With r²SCAN, we obtain for FeCo3Zn4 (P4/mmm) (-1.5% biaxial strain in the (001) plane) a density of states within about 0.2 eV of the Fermi level of 0.435 states/eV per atom, a spin polarisation near the Fermi level of -29.98 %, a largest spin moment on one atom of 2.696 μB, an energy relative to the unstrained cell of 3.386 meV/atom and a mean in-plane stress, positive in tension of -2.667 GPa.

With HSE06, we obtain for VMoP2 (Pmc2_1) a density of states within about 0.2 eV of the Fermi level of 0.461 states/eV per atom.

Calculations on Ir3Co4 (R3m) (-2% uniaxial strain along [1-100]) with HSEsol yield a density of states within about 0.2 eV of the Fermi level of 0.391 states/eV per atom, a spin polarisation near the Fermi level of -3.65 % and a largest spin moment on one atom of 2.201 μB.

With r²SCAN+D3(BJ), we obtain for V4TiC5 (R-3m) (+1% biaxial strain in the (0001) plane) a density of states within about 0.2 eV of the Fermi level of 0.385 states/eV per atom, an energy relative to the unstrained cell of 3.814 meV/atom and a mean in-plane stress, positive in tension of 6.635 GPa.

Calculations on CuSn (P2_1/m) with r²SCAN yield a density of states within about 0.2 eV of the Fermi level of 0.321 states/eV per atom and a mean Fermi velocity of 10.96 10⁵ m/s.

Calculations on Zr2N (I4_1/amd) with PBEsol yield a density of states within about 0.2 eV of the Fermi level of 0.408 states/eV per atom.

Calculations on CuAl4Si (R-3m) (on the lattice of PtAl4Si) with PBEsol yield a density of states within about 0.2 eV of the Fermi level of 0.319 states/eV per atom, a Drude plasma energy (mean over directions) of 6.382 eV, a Drude plasma energy (in the basal plane) of 6.998 eV, a Drude plasma energy (along c) of 4.926 eV, a resistivity times mean free path, ρλ (mean over directions) of 11.61 10⁻¹⁶ Ω m² and a resistivity times mean free path, ρλ (in the basal plane) of 9.914 10⁻¹⁶ Ω m².

Calculations on Au3Cu2(0 0 1) (C2/m) (13.4 Å film) with PBEsol yield a density of states within about 0.2 eV of the Fermi level of 0.315 states/eV per atom.

With LDA, we obtain for TiRu3 (Imm2) (on the lattice of CrRu3) a density of states within about 0.2 eV of the Fermi level of 0.903 states/eV per atom and a mean Fermi velocity of 3.992 10⁵ m/s.

Calculations on TaW2Mo (Pm) with HSE06 yield a density of states within about 0.2 eV of the Fermi level of 0.304 states/eV per atom and a mean Fermi velocity of 7.900 10⁵ m/s.

With PBEsol, we obtain for hexagonal zirconium monoxide (at 10 GPa) a density of states within about 0.2 eV of the Fermi level of 0.044 states/eV per atom.

With HSE06, we obtain for a (100) film of YMnPdSi2 (about 8 Å thick) a density of states within about 0.2 eV of the Fermi level of 0.337 states/eV per atom, a spin polarisation near the Fermi level of 46.96 % and a largest spin moment on one atom of 3.980 μB.

With HSE06, we obtain for Mg3La4Ge (P4/mmm) (+1.5% biaxial strain in the (110) plane, other dimensions held) a density of states within about 0.2 eV of the Fermi level of 0.670 states/eV per atom.

Calculations on a (001)-oriented film of WCr (about 12 Å thick, with Ta for the outermost W) with r²SCAN yield a density of states within about 0.2 eV of the Fermi level of 1.060 states/eV per atom.

Calculations on ZrTiSSe3 (Pm) (+1% uniaxial strain along [001]) with OFR2 yield a density of states within about 0.2 eV of the Fermi level of 0.076 states/eV per atom.

Calculations on CaYC4 (Cmmm) with PBEsol yield a density of states within about 0.2 eV of the Fermi level of 0.151 states/eV per atom, a shear modulus (Hill average) of 38.87 GPa, a Young's modulus (Hill average) of 102.5 GPa, a Poisson's ratio (Hill average) of 0.318, a longitudinal speed of sound in a polycrystal of 6.463 km/s and a transverse speed of sound in a polycrystal of 3.339 km/s.

Calculations on LaAg2Sn(10-10) (P6_3/mmc) (12.4 Å film) with HSE12 yield a density of states within about 0.2 eV of the Fermi level of 0.457 states/eV per atom.

With HSE06, we obtain for TiRuCu4 (F-43m) (on the lattice of TiAgCu4) a density of states within about 0.2 eV of the Fermi level of 0.698 states/eV per atom.

With r²SCAN, we obtain for V2AlN (R-3m) a density of states within about 0.2 eV of the Fermi level of 0.981 states/eV per atom and a mean Fermi velocity of 2.444 10⁵ m/s.

With PBEsol, we obtain for Cd4SSeTe2 (C2/m) a density of states within about 0.2 eV of the Fermi level of 0.285 states/eV per atom.

With rVV10, we obtain for a nanosheet of tantalum ditelluride (P-6m2) (2 layers) a density of states within about 0.2 eV of the Fermi level of 0.949 states/eV per atom.

With HISS, we obtain for Mo3Pt5 (Pmm2) (+3.6% uniaxial strain along [100]) a density of states within about 0.2 eV of the Fermi level of 0.570 states/eV per atom.

With rSCAN, we obtain for Ta2TiC3 (Immm) a density of states within about 0.2 eV of the Fermi level of 0.292 states/eV per atom.

With OFR2, we obtain for L10 titanium aluminide a density of states within about 0.2 eV of the Fermi level of 0.851 states/eV per atom and a mean Fermi velocity of 3.827 10⁵ m/s.